Calculated properties

Formula, Symmetry, Theory, Result, measured
CaHg2I2, P-3m1, r2SCAN+rVV10, ρ 6.06 g/cc; decomposition energy ΔEd (compound minus competing phases) 114 meV atom⁻¹; E_coh 2.32 eV per atom, -
U4B3C5, Pmm2, r²SCAN, ρ 12.11 g/cc; decomposition energy ΔEd (compound minus competing phases) 24 meV atom⁻¹; E_coh 6.98 eV per atom; density of states at the Fermi energy 0.52 per eV per atom, -
HCl, Cmc21, r²SCAN, ρ 1.53 g/cc; decomposition energy ΔEd (compound minus competing phases) -531 meV atom⁻¹; E_coh 2.40 eV per atom, "density = 1.56 g/cm³ (solid, corrected to 0 K)"
NaVSi2O6 pyroxene, -, r²SCAN, ρ 3.52 g/cc; decomposition energy ΔEd (compound minus competing phases) -35 meV atom⁻¹; E_coh 6.04 eV per atom, -